Simulation summary

Na3LiNiSeO6 [C2] was studied in r2SCAN+U, where its average Bader volume of Na equals 7.6 Å^3, its average Bader volume of Li equals 3.0 Å^3, its average Bader volume of Ni equals 9.2 Å^3, its average Bader volume of Se equals 6.6 Å^3 and its average Bader volume of O equals 13.2 Å^3.
Within DFT (r2SCAN), intermetallic HfFeIrIn [F-43m] is found to have an average Bader volume of Hf of 13.1 Å^3, an average Bader volume of Fe of 14.0 Å^3, an average Bader volume of Ir of 23.0 Å^3 and an average Bader volume of In of 16.1 Å^3.
Within DFT (r2SCAN), barium copper fluoride (BaCuF6) [P-1] is found to have an average Bader volume of Ba of 22.7 Å^3, an average Bader volume of Cu of 6.3 Å^3 and an average Bader volume of F of 13.1 Å^3.
Within r2SCAN+rVV10, potassium indium chloride (K3InCl4) [Cmmm] is found to have an average Bader volume of K of 21.3 Å^3, an average Bader volume of In of 31.4 Å^3 and an average Bader volume of Cl of 37.6 Å^3.
Within DFT (r2SCAN), cesium bismuth chromium oxide (CsBiCr2O8) [C2/m] is found to have an average Bader volume of Cs of 37.1 Å^3, an average Bader volume of Bi of 17.4 Å^3, an average Bader volume of Cr of 7.4 Å^3 and an average Bader volume of O of 18.2 Å^3.
C3H18ClLaNO13P3 [Cc] was studied in r2SCAN+rVV10, where its average Bader volume of N equals 8.4 Å^3, its average Bader volume of H equals 3.2 Å^3, its average Bader volume of La equals 17.8 Å^3, its average Bader volume of C equals 9.6 Å^3, its average Bader volume of P equals 3.4 Å^3 and its average Bader volume of O equals 17.1 Å^3.
YCr2Si2 [I4/mmm] was studied in DFT (r2SCAN), where its average Bader volume of Y equals 15.2 Å^3, its average Bader volume of Cr equals 13.6 Å^3 and its average Bader volume of Si equals 21.2 Å^3.
Within DFT (r2SCAN), intermetallic BaPb [Cmcm] is found to have an average Bader volume of Ba of 33.5 Å^3 and an average Bader volume of Pb of 50.0 Å^3.
Within DFT (r2SCAN), uranium iron phosphide (UFe2P2) [I4/mmm] is found to have an average Bader volume of U of 18.9 Å^3, an average Bader volume of Fe of 10.8 Å^3 and an average Bader volume of P of 15.4 Å^3.
Within r2SCAN+U, MnGeO4 [Cmmm] is found to have an average Bader volume of Mn of 6.6 Å^3, an average Bader volume of Ge of 6.0 Å^3 and an average Bader volume of O of 10.8 Å^3.
Within DFT (r2SCAN), titanium vanadium gold carbide (Ti2V4Au3C3) [C2/c] is found to have an average Bader volume of Ti of 9.0 Å^3, an average Bader volume of V of 9.3 Å^3, an average Bader volume of Au of 21.6 Å^3 and an average Bader volume of C of 11.4 Å^3.
Within r2SCAN+rVV10, K2SeS3 [P21/c] is found to have an average Bader volume of K of 21.9 Å^3, an average Bader volume of Se of 24.3 Å^3 and an average Bader volume of S of 37.2 Å^3.
Within DFT (r2SCAN), Pd [I4/mmm] is found to have an average Bader volume of Pd of 15.0 Å^3.
intermetallic Ca5Rh2Ag [I4/mcm] was studied in DFT (r2SCAN), where its average Bader volume of Ca equals 16.9 Å^3, its average Bader volume of Rh equals 38.7 Å^3 and its average Bader volume of Ag equals 49.9 Å^3.
Within DFT (r2SCAN), intermetallic Ag8Au4Bi [Pmm2] is found to have an average Bader volume of Ag of 17.2 Å^3, an average Bader volume of Au of 20.3 Å^3 and an average Bader volume of Bi of 29.4 Å^3.
strontium yttrium sulfide (Sr4YS5) [I4/m] was studied in r2SCAN+rVV10, where its average Bader volume of Sr equals 18.5 Å^3, its average Bader volume of Y equals 16.1 Å^3 and its average Bader volume of S equals 33.1 Å^3.
Within r2SCAN+rVV10, AsS5F [P1] is found to have an average Bader volume of As of 19.3 Å^3, an average Bader volume of S of 25.1 Å^3 and an average Bader volume of F of 14.9 Å^3.
Within DFT (r2SCAN), barium gallium silicide (Ba2Ga3Si2) [C2/m] is found to have an average Bader volume of Ba of 28.4 Å^3, an average Bader volume of Ga of 24.6 Å^3 and an average Bader volume of Si of 24.7 Å^3.
Within DFT (r2SCAN), vanadium rhodium germanide (V2Rh3Ge) [Cmmm] is found to have an average Bader volume of V of 9.9 Å^3, an average Bader volume of Rh of 16.6 Å^3 and an average Bader volume of Ge of 12.6 Å^3.
InAlIrO6 [P-31c] was studied in DFT (r2SCAN), where its average Bader volume of In equals 11.7 Å^3, its average Bader volume of Al equals 3.1 Å^3, its average Bader volume of Ir equals 10.6 Å^3 and its average Bader volume of O equals 12.2 Å^3.
Within r2SCAN+rVV10, TiSeS [P21/m] is found to have an average Bader volume of Ti of 9.1 Å^3, an average Bader volume of Se of 27.8 Å^3 and an average Bader volume of S of 25.6 Å^3.
Within DFT (r2SCAN), intermetallic Mg8AgZn2 [Immm] is found to have an average Bader volume of Mg of 8.5 Å^3, an average Bader volume of Ag of 55.5 Å^3 and an average Bader volume of Zn of 47.4 Å^3.
Ru2TiGe [P4/mmm] was studied in DFT (r2SCAN), where its average Bader volume of Ru equals 16.7 Å^3, its average Bader volume of Ti equals 8.7 Å^3 and its average Bader volume of Ge equals 13.0 Å^3.
Within r2SCAN+rVV10, Cs2SrCaI6 [Fm-3m] is found to have an average Bader volume of Cs of 47.0 Å^3, an average Bader volume of Sr of 19.3 Å^3, an average Bader volume of Ca of 14.0 Å^3 and an average Bader volume of I of 58.2 Å^3.